Task: estimate the r2SCAN meta-GGA result for monoclinic LuAg₅ in C2/m.
Answer: volume of the conventional unit cell 223.6 Å³ and number of atoms in the cell 12

Q: What does r²SCAN+rVV10 give for monoclinic Rb₈Pt₃O₈ in C2/m?
A: The volume of the unit cell is 888.4 Å³ and the number of atoms in the cell is 38.

Task: estimate the SCAN+rVV10 result for tetragonal aluminium sulphide in I4₁md.
Answer: volume of the unit cell 468.7 Å³, number of atoms in the cell 20 and volume per atom 23.43 Å³

Q: What does DFT-LDA give for GeSb2Se4 in I-4m2?
A: The conventional cell volume (14 atoms) is 345.7 Å³.

Q: What does PET-OMAD-S (machine-learned potential) give for hexagonal tungsten silicide?
A: The unit cell volume (Z = 3) is 119.9 Å³.

Task: estimate the MACE-MPA-0 (machine-learned potential) result for Ag3AsO4 in P-43n.
Answer: conventional cell volume 244.8 Å³, number of atoms in the cell 16 and volume per atom 15.30 Å³

Task: estimate the GGA-PBEsol result for Heusler Co₂FeGe in Fm3̄m.
Answer: unit-cell volume (16 atoms) 181.9 Å³

Q: What does GGA-PBE give for trigonal Au₃In₂ in P3̄m1?
A: The volume of the conventional unit cell is 110.0 Å³ and the number of atoms in the cell is 5.